DFT results

r²SCAN with the coupling to phonons gives cherepanovite (RhAs) a Sommerfeld constant γ from r2SCAN of 2.88 mJ/(mol K²).
PBEsol gives Ca₂ZnN₂ (space group I4/mmm, no. 139) (-0.8% biaxial strain in the (001) plane) a lowest optical phonon frequency at Γ (imaginary shown as negative) of 165.2 cm-1, a mean phonon thermal conductivity κph at a temperature of 300 K of 12.58 W/mK, a κ_lat ⊥ c at 300 K of 11.48 W/mK, a lattice thermal conductivity κL along c at 300 K of 14.78 W/mK and an average κL at 300 K (isotopically pure) of 13.43 W/mK.